Calculated properties

At the r2SCAN+U level, Al19CrO30 (P1) shows a bulk modulus K of 255 GPa.
According to r2SCAN+U, GaGeMoO6 (P4_2nm) has a bulk modulus K of 247 GPa.
According to r2SCAN, MgAl2SiN4 (I-42m) has a bulk modulus K of 202 GPa.
According to r2SCAN, Ti4Ir5Ga (P4/mmm) has a bulk modulus K of 245 GPa.
According to r2SCAN+U+rVV10, Sr5CuO3(O2)3 (P2/m) has a bulk modulus K of 90 GPa.
According to r2SCAN+rVV10, CaAl2Se4 (Cccm) has a bulk modulus K of 40 GPa.
According to r2SCAN, TaW8 (R-3) has a bulk modulus K of 307 GPa.
According to r2SCAN, ZrTaN3 (P63cm) has a bulk modulus K of 232 GPa.